Computed values

[DFT-PBEsol] orthorhombic calcium chloride (No. 58): incompressibility = 22 GPa